Task: estimate the r²SCAN+rVV10 result for hexagonal Al4SiC4.
Answer: conventional cell volume (Z = 2) 201.1 Å³

Task: estimate the revTPSS result for KSi2P3 [C2/c].
Answer: conventional cell volume 2172 Å³, number of formula units Z 16 and volume per atom 22.63 Å³